Calculated properties

r2SCAN meta-GGA run on Ni3In2Ge (P-6m2) finished: unit cell volume (6 atoms) = 95.40 Å³
r²SCAN+U run on monoclinic Li2VO3 (C2/c) finished: volume of the unit cell (Z = 8) = 410.4 Å³
r2SCAN meta-GGA run on tetragonal Cs3VO4 (I-42m) finished: volume of the conventional unit cell = 410.5 Å³, number of formula units Z = 2
r²SCAN+rVV10 run on Rb2LiCuCl6 (Pnnm) finished: cell volume V = 480.8 Å³, number of formula units Z = 2
DFT (PBEsol) run on monoclinic PbSi3O8 (C2) finished: unit cell volume (24 atoms) = 368.9 Å³, volume per atom = 15.37 Å³
r²SCAN+rVV10 run on BiP2O6 (Ccce) finished: unit cell volume = 1120 Å³, number of formula units Z = 8
DFT (PBEsol) run on CoMn3Ni4 (P4/mmm) (remark: not the ground state) finished: volume of the conventional unit cell (Z = 1) = 83.91 Å³
revTPSS run on tetragonal Mg2SnTiO6 (P4/mmm) finished: volume of the unit cell = 121.0 Å³, number of formula units Z = 1
r2SCAN meta-GGA run on SrPdNi4 (P-6m2) finished: unit cell volume = 91.12 Å³, number of atoms in the cell = 6
r2SCAN meta-GGA run on CsMo2F7 (P4/nbm) finished: cell volume (Z = 2) = 347.0 Å³, volume per atom = 17.35 Å³
r2SCAN meta-GGA run on tetragonal Cu2Ge2SiAs4 (I-4m2) finished: conventional cell volume = 756.4 Å³, number of formula units Z = 4
r2SCAN meta-GGA run on Ru2PdPtO8 (Immm) finished: conventional cell volume = 255.3 Å³, number of formula units Z = 2
DFT (PBEsol) run on tetragonal ZrSiO4 (I-4m2) finished: unit cell volume = 136.7 Å³, number of formula units Z = 2
PET-OMAD-S (machine-learned potential) run on orthorhombic TiIn (Pmma) finished: cell volume (Z = 2) = 74.32 Å³
rev-vdW-DF2 run on tetragonal ZrNbPt2Pd4 (P4/mmm) finished: unit cell volume (8 atoms) = 126.3 Å³
HSE06 hybrid DFT run on trigonal Al5InP2As4 (P3m1) finished: conventional cell volume (Z = 1) = 274.7 Å³
r2SCAN meta-GGA run on tetragonal BaSm2PtO5 (P4/mbm) finished: unit cell volume (18 atoms) = 264.2 Å³, volume per atom = 14.68 Å³
HSE06 hybrid DFT run on triclinic Cs24Cr7O25(TeO3) (P1) finished: unit cell volume (60 atoms) = 1440 Å³
RPBE run on tetragonal YMnSi (P4/nmm) finished: conventional cell volume = 113.1 Å³, number of atoms in the cell = 6
r2SCAN meta-GGA run on tetragonal Y3S4 (I4/mmm) finished: unit-cell volume = 331.8 Å³, number of formula units Z = 2
optB88-vdW run on trigonal SrCu2Sb2 (P-3m1) finished: cell volume (5 atoms) = 128.6 Å³
MACE-MPA-0 (machine-learned potential) run on orthorhombic RbCuTiPN (Pmm2) finished: cell volume = 104.1 Å³, number of formula units Z = 1
r²SCAN0 run on orthorhombic KSr23Zr4O32 (Cmmm) finished: volume of the conventional unit cell (Z = 2) = 2074 Å³
PET-MAD-S 1.6 (machine-learned potential) run on Ta2Nb3As5 (C2/m) finished: unit cell volume = 376.9 Å³, number of formula units Z = 2
PET-OMat-S (machine-learned potential) run on rhombohedral AgAl4 (R-3m) finished: unit cell volume (hexagonal axes) = 249.7 Å³, number of formula units Z = 3
SevenNet-0 (machine-learned potential) run on orthorhombic Pb3ZrTi2O9 (Cmm2) finished: conventional cell volume (30 atoms) = 426.4 Å³
r2SCAN meta-GGA run on tetragonal TiMnCo2C (P4/mmm) finished: unit cell volume = 57.20 Å³, number of atoms in the cell = 5, volume per atom = 11.44 Å³
DFT (PBEsol) run on tetragonal RuNi2Ga3 (P4/mmm) finished: unit cell volume = 74.49 Å³, number of formula units Z = 1
DFT (PBE) run on Nd2Co3Sb4 (Ibam) finished: unit cell volume = 776.2 Å³, number of atoms in the cell = 36
MACE-MPA-0 (machine-learned potential) run on HfNbO4 (P21) finished: unit cell volume = 132.6 Å³, number of formula units Z = 2
HSE06+D3(BJ) run on monoclinic In2Sb2TeS5 (Cm) finished: unit cell volume = 479.2 Å³, number of formula units Z = 2, volume per atom = 23.96 Å³
r²SCAN+rVV10 run on triclinic C6H4O2NBr (P-1) finished: unit cell volume = 315.8 Å³, number of formula units Z = 2